Simulation summary

compound	symmetry	system	method	remark	result
TiCoIrCu	P4222, No. 93	with the lattice vectors of TiCoIrAl	PBEsol	-	total magnetic moment per atom 0.14 μB/atom
NiRh2S4	Imma, No. 74	-	r²SCAN	-	bare plasma frequency ω_pl 3.26 eV; √⟨v_F²⟩ 3.83 ×10⁵ m/s; ρ_0 × λ 19.5 ×10⁻¹⁶ Ω m²; minimum plasma energy ħω_p 2.83 eV; maximum plasma frequency 3.55 eV; ρ_0λ along the best axis 16.8 ×10⁻¹⁶ Ω m²
Zn2InGa2	P4/mbm, No. 127	-	r²SCAN	-	partial DOS of Zn 3d states at E_F per eV and Zn atom 0.012; partial DOS of In 5s states at E_F per eV and In atom 0.15; partial DOS of In 5p states at E_F per eV and In atom 0.33; partial DOS of Ga 4s states at E_F per eV and Ga atom 0.12; partial DOS of Ga 4p states at E_F per eV and Ga atom 0.41
HoAu2Si2	I4/mmm	-	r²SCAN	-	asymmetry parameter of the electric field gradient at Si 0.00
InAs3O9	Cc	-	HSE06	-	ε_∞ 2.88; refractive index 1.70; double refraction 0.026; optical reflectivity at photon energies below E_g 0.067; optical polarizability 17.6 Å³ per formula unit
NaInCr2O8·2H2O	C2/m, No. 12	holes in the valence band	HSE06 + spin-orbit coupling	-	thermoelectric power (TEP) at 900 K with doping of 1e+18 per cubic centimetre 837 μV/K; thermoelectric power (TEP) at 900 K with doping of 1e+19 per cubic centimetre 639 μV/K; thermoelectric power (TEP) at 900 K with doping of 1e+20 per cubic centimetre 441 μV/K; thermoelectric power (TEP) at 900 K with doping of 1e+21 per cubic centimetre 246 μV/K
ZnBe3Te4	P3m1, No. 156	-	r2SCAN+rVV10	-	theoretical direct gap E_g^dir 2.37 eV
Ta2CoB2	Immm, No. 71	-	r²SCAN	-	interband imaginary permittivity ε″ at 0.5 eV 91; interband imaginary permittivity ε″ at 0.75 eV 68; interband imaginary permittivity ε″ at 1 eV 48; interband imaginary permittivity ε″ at 1.25 eV 35; interband imaginary permittivity ε″ at 1.5 eV 26; interband imaginary permittivity ε″ at 2 eV 17
SrAlGeN3	P21	partner: Ag(111)	r2SCAN+rVV10	-	r2SCAN+rVV10 work of adhesion W_ad with Ag(111) 0.91 J m-2
Mg2Am3Sb3O14	R-3m, No. 166	-	r²SCAN	-	saturation magnetisation μ_0M_s 0.76 T
Si-Al-Ge-O glass (cation ratio Si:Al:Ge = 54:28:18)	-	-	r2SCAN with HSE06's shift	a learned potential made the glass	theoretical Tauc band gap 5.444 eV; optical constant n at 633 nm 1.545
Nb2VGe2	P4/mbm, No. 127	-	r²SCAN	-	bulk modulus B_0 173 GPa
Sr3SSe2	Immm, No. 71	(010) surface plane, film thickness 12.3 Å	HSE06	-	surface electron affinity χ 1.82 eV
Sc6SnSe4	Cmcm	-	r²SCAN	-	Bader partial charge averaged over Sc sites 1.43 e; Bader partial charge averaged over Sn sites -2.29 e; Bader partial charge averaged over Se sites -1.57 e
KAlVBr6	P-31c, No. 163	-	r2SCAN+U+rVV10	-	shortest Al–Br distance 2.51 Å; shortest V–Br distance 2.63 Å; shortest K–Br distance 3.21 Å
Ta2Co6C	Fm-3m, No. 225	-	r²SCAN	-	total magnetic moment per atom 0.00 μB/atom